Cs2AgAuTiS4 (space group C222) by r2SCAN → heat of formation -1.16 eV per atom
NiPt3 (space group Pnma) by r2SCAN → volume 14.4 Å³/atom
zinc molybdate (ZnMoO4) (space group P2/c) by r²SCAN+U+rVV10 → heat of formation -1.90 eV per atom [experimental value: ZnMoO4 (P-1): formation enthalpy -1139.7 kJ/mol]
BaSn2S5 (space group Pccn) by HSE06+D3 → calculated smallest direct gap 2.69 eV
CsRbO2 (space group C2221), C2 configuration, 75% heteroatomic pairs by TPSS (remark: doubtful: it includes the strain energy of another functional's geometry) → relative energy vs. C2/c ordering 0.385 meV atom⁻¹
MgV2O2F8 (space group C2/m) by r²SCAN+rVV10 → E_exf per unit area 10.2 meV/Å², E_exf 21 meV atom⁻¹, monolayer IP 10.23 eV, E_vac − E_CBM (monolayer) 6.40 eV, overall nucleus-to-nucleus thickness of the 2D sheet 6.04 angstrom
HgOsCl6 (space group C2/c) by r²SCAN+rVV10 → density-of-states mass of conduction electrons 10 m0, Nc at room temperature 8.2e+20 per cm³, gap to the next-higher conduction band in the same spin channel 0.00 eV, valence-band hole effective mass 1.2 m0, hole density-of-states effective mass 5.9 m0, 300 K effective density of valence-band states NV 3.6e+20 per cm³
CdSn4Se5 (space group P3m1) by r²SCAN+rVV10 → volume 27.9 Å³/atom
Sr2LaNi4Ga2 (space group C2/m) by r2SCAN → bandwidth of hyperbolic dispersion 0.00 eV, average interband contribution to Im(ε) in the 800–2500 nm range 32
MgCd2Zn2Te5 (space group R3m) by PBEsol (remark: doubtful) → average high-frequency dielectric constant 8.148, average lattice thermal conductivity at room temperature 3.842 W/(m·K), κL (⊥ c, 300 K) 4.302 W/(m·K), c-axis lattice thermal conductivity at room temperature 2.920 W/(m·K), mean phonon thermal conductivity κph at room temperature, excluding phonon-isotope scattering 3.928 W/(m·K), directionally averaged long-wavelength refractive index 2.854
SbSeCl (space group P63mc), atomically thin sheet, 3-layer slab by r²SCAN+D3(BJ) (remark: doubtful) → surface IP 6.84 eV
LaAg3Si2 (space group C2/m) by r2SCAN → N(EF) 0.26 per eV per atom
Zr3Ni2Si4 (space group C2/m) by r2SCAN → C46 -5.9 GPa
amorphous Si54H46 at 1.704 g/cm³ by r²SCAN+rVV10 (remark: a learned potential made the glass) → elastic modulus 40.542 GPa, ⟨CN⟩ 3.983, mean bond distance 2.348 angstrom, formation energy per atom (E_form) 0.155 eV per atom, pressure (−Tr(σ)/3) 0.326 GPa
Fe(BF4)F (space group C2/c) by r²SCAN+U (remark: has imaginary modes; without LO-TO splitting) → highest phonon wavenumber at q = 0 (without LO–TO splitting) 1098 cm-1
Au6In2Ag (space group C2/m) by SG4 → average DOS within approximately ±0.2 eV of the Fermi level 0.247 states/eV per atom